DFT results

Calculations on Mg3ZnTe4 (Cmmm, no. 65) with DFT-r2SCAN yield a cell volume V of 415.3 Å³ and a number of formula units Z of 2.